Computed values

PBE+D3 run on GdAs (space group Fm-3m) finished: magnetic moment per formula unit = 6.99 μB
GGA-PBEsol run on CuMnPd₄ (space group P1̄) finished: net moment = 0.00 μB/formula unit
r²SCAN run on FeGeMn (space group Pnma) finished: magnetic moment = 5.4 μB per formula unit
r²SCAN run on BiCa₅Pd₂ (space group I4/mcm) finished: total spin moment = 0.00 μB per formula unit
HSE run on Fe₂Ir (space group Cmcm) (remark: not the ground state; doubtful) finished: net magnetic moment = 6.86 μB/formula unit
rSCAN run on Bi₂FeO₆Ru (space group R3̄m) (remark: another spin order may be lower) finished: net moment = 6.0 μB/formula unit
r²SCAN run on Ca₂O₆PuSc (space group P2₁/c) finished: total magnetic moment = 3.0 μB per formula unit
PBE+D3 run on trinickel phosphide (Ni₃P) (space group I4̄) finished: net magnetic moment = 0.00 μB/formula unit
r2SCAN+rVV10 run on tungsten dioxydifluoride (WO₂F₂) (space group R3m) finished: net moment = 0.00 μB/formula unit
DFT-LDA run on DyNaS₂ (space group R3̄m) (remark: other calculations of this phase find no net moment) finished: total spin moment = 5.0 μB/formula unit
r²SCAN run on Al₃RhY₁₀ (space group P6₃/mmc) finished: magnetic moment per formula unit = 0.00 μB
GGA-PBE run on CoCu2 (space group Fm-3m) (remark: another spin order may be lower) finished: magnetic moment per formula unit = 1.74 μB
mTASK run on Co₃Cu₂Fe (space group P2/m) (remark: another spin order may be lower) finished: total spin moment = 8.78 μB per formula unit
r²SCAN run on CNaS₂Zr₂ (space group P3̄m1) finished: magnetic moment per formula unit = 0.00 μB
HSEsol run on MoS₈Sn₃ (space group R3̄m) (remark: not the ground state) finished: magnetic moment per formula unit = 2.00 μB
r2SCANh run on Be₈Cd₇O₁₆Pb (space group I4̄) finished: magnetic moment = 0.00 μB/formula unit
r²SCAN run on AlSiCN (space group Pmn21) finished: total magnetic moment per formula unit = 0.00 μB
r²SCAN run on LiS₇SiY₃ (space group P6₃) finished: total magnetic moment = 0.00 μB/formula unit
r²SCAN run on ClSTa (space group R3m) finished: magnetic moment = 0.00 μB per formula unit
r²SCAN run on CaNpP₂Rh₅ (space group P4/mmm) finished: magnetic moment per formula unit = 0.00 μB
r2SCAN+rVV10 run on LuRbTe₃Zn (space group Cmcm) finished: net moment = 0.00 μB/formula unit
GGA-PBEsol run on Eu₂STe (space group Pmc2₁) (remark: another spin order may be lower) finished: net moment = 14.0 μB per formula unit
r²SCAN run on HgCdZn2Ti9N8 (space group P2/m) finished: net magnetic moment = 0.00 μB/formula unit
r²SCAN run on LaO₄SrV (space group Cmmm) (remark: another spin order may be lower) finished: magnetic moment = 2.00 μB/formula unit